DFT results

crystal, symmetry, system, method, remark, result
bcc Na(100)/fcc Pt(100), -, -, r²SCAN+rVV10, -, work of separation 2.33 J/m2; shortest interatomic distance across the interface 2.77 Å; V_CPD -3.17 eV
Ag2PtBr8, C2/m, -, r²SCAN+rVV10, -, m_dh* 4.4 m0; 300 K effective density of valence-band states N_V 2.3e+20 cm^-3; valence-band separation E_v1 − E_v2 0.00 eV
Ca5Si3, I4/mcm, -, r²SCAN+SOC, "The undoped crystal's own electrons and holes change the coefficient by 10 μV/K or more up to 10²¹ per cm³ at 300 K, up to 10²¹ at 600 K and up to 10²¹ at 900 K, and the second set's often at heavier doping and lower temperature too. Those values, of which some even have their sign reversed, hang on the overlap, and on giving electrons and holes the same relaxation time. r2SCAN can close a real gap. HSE06 gives these bands no gap", intrinsic thermopower at 300 K 6 uV/K; intrinsic thermopower at 600 K -18 uV/K; intrinsic thermopower at 900 K -33 uV/K
Ba3InO, Pm-3m, -, r²SCAN+rVV10, "metallic, and in good metals electrons carry most of the heat", B/G ratio 2.08; longitudinal sound velocity 3.29 km/s; speed of sound (transverse waves) 1.78 km/s; average acoustic velocity 1.99 km/s; Θ_D 185 K; minimum lattice thermal conductivity 0.37 W/(m K)
YAuSi, Pmmm, -, r²SCAN, -, DOS at the Fermi level (SOC included) 0.38 per eV per atom
Fm-3m VH2(110) on Cmme Pb2OClF(001), -, -, r²SCAN+rVV10, -, shortest interatomic distance across the interface 1.97 Å; potential step due to the interface dipole -0.31 eV
BeCdGe2P4, I-4, v_Cd, r²SCAN with HSE06 band edges, further charges may be stable, (+/0) charge transition level above the VBM 0.52 eV; (+/0) charge transition level below the CBM 1.19 eV; (0/2−) charge transition level above the VBM 0.64 eV; (0/2−) charge transition level below the CBM 1.07 eV
AuCrSnSe3, Cmcm, recoil-free γ-ray resonance absorption by tin-119, r²SCAN, -, tin isomer shift referenced to SnO2 or CaSnO3 2.97 mm/s; QS(Sn) -1.13 mm/s; tin electric field gradient (V_zz) 12.2 ×10²¹ V/m²; (V_xx − V_yy)/V_zz at the Sn site 0.86